HSE06 + SOC predicts that beta-As2Te3 (space group R-3m) has a Seebeck coefficient S$_a$ of the undoped material at 300 K of -234 μV K⁻¹, a Seebeck coefficient S$_a$ of the undoped material at 600 K of -140 μV K⁻¹, a Seebeck coefficient S$_a$ of the undoped material at 900 K of -110 μV K⁻¹, a Seebeck coefficient along c at zero doping and T = 300 K of 120 μV K⁻¹, a Seebeck coefficient along c at zero doping and T = 600 K of 85 μV K⁻¹ and a Seebeck coefficient along c at zero doping and T = 900 K of 34 μV K⁻¹. HSE06 + SOC gives tetragonal MgBi$_2$O$_6$ (space group P4$_2$/mnm) an intrinsic thermopower at 600 K of -751 μV K⁻¹ and an intrinsic thermopower at 900 K of -529 μV K⁻¹.